Computed values

When the Mg-Au-Sn compound MgAu$_{2}$Sn in Pm, monoclinic is calculated with HSE12, the calculated energy gap is 0.00 eV.

When Pb$_{2}$AlNbO$_{6}$ (lead aluminum niobium oxide) in I4/m, tetragonal is calculated with HSE06, the atomic volume is 12.0 Å3/atom.